Calculated properties

crystal; symmetry; case; method; remark; result
AuLiCuPSe4; I-4; +1.5% uniaxial strain along [001], other dimensions held; HSE06; -; calculated band gap 1.4 eV
amorphous Ba0.8Zr0.2O1.2 on GaN; -; -; r2SCAN with hybrid band edges; "a learned potential made the glass; this method failed a lab check: barrier for electrons"; electron barrier 0.905 eV